Computed values

Task: estimate the G₀W₀@r2SCAN result for B20 RuSi.
Answer: calculated direct–fundamental quasiparticle gap difference (G₀W₀, electron–hole interaction neglected) 0.12 eV